r2SCAN+rVV10 predicts that ThPt3B [P4mm] has a volume of the unit cell (Z = 1) of 82.45 Å³ and a volume per atom of 16.49 Å³.
DFT (r2SCAN) predicts that RbBi2F7 [R-3m] has a volume of the unit cell (hexagonal axes) of 528.6 Å³, a number of formula units Z of 3 and a volume per atom of 17.62 Å³.
SCAN predicts that W2Mo2Ge3Si5 [Pm] has a volume of the unit cell of 166.6 Å³, a number of formula units Z of 1 and a volume per atom of 13.88 Å³.
DFT (r2SCAN) gives MgAgGaSe2S [P1] a volume of the unit cell (Z = 2) of 290.8 Å³.
DFT (PBE) predicts that scheelite calcium wolframate has a volume of the unit cell (Z = 4) of 323.7 Å³.
PET-OMAD-S (machine-learned potential) gives InGaB2N4 [I-4] a volume of the unit cell of 142.7 Å³, a number of atoms in the cell of 16 and a volume per atom of 8.916 Å³.
r2SCAN+rVV10 gives Sc2IrIn [Fm-3m] a volume of the unit cell of 301.8 Å³, a number of atoms in the cell of 16 and a volume per atom of 18.86 Å³.
r2SCAN+rVV10 predicts that RbNa2AgBr4 [Cmcm] has a volume of the unit cell (Z = 4) of 945.0 Å³.
DFT (r2SCAN) gives Ti2Be3Si [P63/mmc] a volume of the unit cell of 138.1 Å³ and a number of atoms in the cell of 12.
MACE-MPA-0 (machine-learned potential) predicts that InBAs2 [P3m1] has a volume of the unit cell of 85.96 Å³ and a number of formula units Z of 1.
r2SCAN+rVV10 predicts that Ni2AgIn3 [Cmmm] has a volume of the unit cell of 221.4 Å³, a number of formula units Z of 2 and a volume per atom of 18.45 Å³.
DFT (r2SCAN) gives CsK2CuF6 [P21/c] a volume of the unit cell (20 atoms) of 356.4 Å³.